- MgS2Se3Zn4 (R3m, No. 160): DFT (r2SCAN) average electron effective mass 0.17 m₀
- BeF5Ga (C2/c, No. 15): DFT (r2SCAN) average electron effective mass 0.68 m₀
- rhombohedral perovskite CuLaO3: DFT (r2SCAN) average electron effective mass 1.30 m₀
- BeCl4KNa (P21/m, No. 11): r2SCAN+rVV10 average electron effective mass 0.44 m₀